Cu2S (Imm2) / DFT-r2SCAN / absolute value of eQV_zz/h at the sulfur nucleus 6.26 MHz / highest-frequency S NQR line 3.43 MHz
Hf2WTiO8 (C222) / DFT-r2SCAN / total magnetic moment per atom 0.17 μ_B/atom
PaTh3Ce2P6 (C2/m, monoclinic) / DFT-r2SCAN / nearest-neighbour bond length d(Pa–P) 2.84 angstrom / nearest-neighbour bond length d(Th–P) 2.91 angstrom / nearest-neighbour bond length d(Ce–P) 2.93 angstrom
Ga7Se10 (R32), Se vacancy, site 9d at 0.59 0 0, in the growth that favours it most / r2SCAN+rVV10 with HSE06 band edges (remark: further charges may be stable) / energy of defect formation with the Fermi level at the gap centre 1.53 eV
GaIrRuSi (F-43m, cubic) / DFT-r2SCAN / average volume per atom 13.1 Å3/atom
CuErPbSe3 (Pnma, orthorhombic) / DFT-r2SCAN (remark: 4f levels left out) / E_above_hull 0.0 meV per atom / mass density 7.80 g/cm³ / E_form (SOC) -1.148 eV atom⁻¹; vs experiment: CuErPbSe3 (orthorhombic): density = 7.884 g/cm³ (X-ray)
GaLa2Sb4 (P-4m2, tetragonal) / r2SCAN+rVV10 / R(450 nm) 48 % / R(550 nm) 47 % / R(633 nm) 43 % / R(650 nm) 43 %
Ga3CaBa (Cmcm, orthorhombic) / DFT-r2SCAN / unscreened plasma frequency 2.64 eV / rms Fermi velocity ⟨v_F²⟩^(1/2) 3.28 ×10⁵ m/s / λ × ρ_0 25.1 ×10⁻¹⁶ Ω m² / ħω_p,min 1.87 eV / Drude plasma energy (maximum over directions) 3.49 eV / resistivity scaling figure of merit ρλ for the best axis 15.1 ×10⁻¹⁶ Ω m²